First-principles data

Crystal; Symmetry; Theory; Result
Cr3Pd12Cu; P4/mmm, no. 123; r2SCAN meta-GGA; "mean Bader basin volume (Cr) 10.6 Å³; mean Bader basin volume (Pd) 15.9 Å³; mean Bader basin volume (Cu) 11.3 Å³"
BaLaMn2Se5; P4/mmm, no. 123; r2SCAN+rVV10; "mean Bader basin volume (Ba) 29.3 Å³; mean Bader basin volume (La) 21.5 Å³; mean Bader basin volume (Mn) 12.9 Å³; mean Bader basin volume (Se) 31.8 Å³"
KAcPdO3; C2/m, no. 12; r2SCAN meta-GGA; "mean Bader basin volume (K) 19.0 Å³; mean Bader basin volume (Pd) 17.8 Å³; mean Bader basin volume (Ac) 21.4 Å³; mean Bader basin volume (O) 14.3 Å³"
ScRh3B; Pm-3m, no. 221; r2SCAN meta-GGA; "mean Bader basin volume (Sc) 10.2 Å³; mean Bader basin volume (Rh) 17.4 Å³; mean Bader basin volume (B) 6.0 Å³"
Sc3Pd2Al; P4/mmm; r2SCAN meta-GGA; "mean Bader basin volume (Sc) 11.4 Å³; mean Bader basin volume (Pd) 25.4 Å³; mean Bader basin volume (Al) 25.4 Å³"
thionyl fluoride; P2_1/c, no. 14; r2SCAN+rVV10; "mean Bader basin volume (S) 11.6 Å³; mean Bader basin volume (O) 17.0 Å³; mean Bader basin volume (F) 15.3 Å³"
C14H14I2N2O2Pt; P21/c; r2SCAN+rVV10; "mean Bader basin volume (N) 11.7 Å³; mean Bader basin volume (H) 6.2 Å³; mean Bader basin volume (Pt) 22.7 Å³; mean Bader basin volume (C) 9.8 Å³; mean Bader basin volume (O) 18.5 Å³; mean Bader basin volume (I) 46.6 Å³"
Y2OSe2; Pnma, no. 62; r2SCAN meta-GGA; "mean Bader basin volume (Y) 14.4 Å³; mean Bader basin volume (O) 13.3 Å³; mean Bader basin volume (Se) 34.0 Å³"
Mo5Al22; Fdd2; r2SCAN meta-GGA; "mean Bader basin volume (Mo) 26.3 Å³; mean Bader basin volume (Al) 12.7 Å³"
strontium hexafluorosilicate; Fm-3m, no. 225; r2SCAN meta-GGA; "mean Bader basin volume (Sr) 17.8 Å³; mean Bader basin volume (Si) 2.3 Å³; mean Bader basin volume (F) 16.1 Å³"
Rb3Y3PuO8; R-3m, no. 166; r2SCAN+U; "mean Bader basin volume (Rb) 24.9 Å³; mean Bader basin volume (Y) 13.0 Å³; mean Bader basin volume (Pu) 16.4 Å³; mean Bader basin volume (O) 17.2 Å³"
V7Zn; R-3m, no. 166; r2SCAN meta-GGA; "mean Bader basin volume (V) 13.0 Å³; mean Bader basin volume (Zn) 15.7 Å³"
Sc2Rh3In; P4/mmm; r2SCAN meta-GGA; "mean Bader basin volume (Sc) 9.9 Å³; mean Bader basin volume (Rh) 21.1 Å³; mean Bader basin volume (In) 15.6 Å³"
Mg4MnPd15; P4/mmm, no. 123; r2SCAN meta-GGA; "mean Bader basin volume (Mg) 5.4 Å³; mean Bader basin volume (Mn) 10.8 Å³; mean Bader basin volume (Pd) 18.0 Å³"
Hg2GeO4; Fddd, no. 70; r2SCAN meta-GGA; "mean Bader basin volume (Hg) 20.0 Å³; mean Bader basin volume (Ge) 8.0 Å³; mean Bader basin volume (O) 13.9 Å³"
Ba5Bi4; Cmce, no. 64; r2SCAN+rVV10; "mean Bader basin volume (Ba) 31.8 Å³; mean Bader basin volume (Bi) 56.1 Å³"